[r2SCAN+rVV10 with HSE06 band edges] Fm-3m CaS (100)/P2_1/c ZrO2 (111) stack: ΔE_v (CaS relative to ZrO2) = 1.98 eV, ΔE_c (CaS relative to ZrO2) = 0.176 eV
[RPA+ on r2SCAN's orbitals] C, Zn_{i} migration, diamond-cubic, +2 charge state: ΔE_m for three-dimensional migration = 0.90 eV
[r²SCAN] Sr2Pd3InGa4 (P-4m2): intensity reflection coefficient at 450 nm = 56 %, intensity reflection coefficient at 550 nm = 63 %, intensity reflection coefficient at 633 nm = 67 %, intensity reflection coefficient at 650 nm = 68 %
[r2SCAN+rVV10 shifted to the HSE06 gap] B2S3 (R-3c): refractive index n (λ → ∞) = 2.40, clamped-ion dielectric permittivity ε(∞) = 5.77, index of refraction n for 589 nm light = 2.65, long-wavelength Δn = 0.762, optical anisotropy Δn (589 nm) = 1.032, threshold energy for direct absorption of 1 per micrometer = 2.23 eV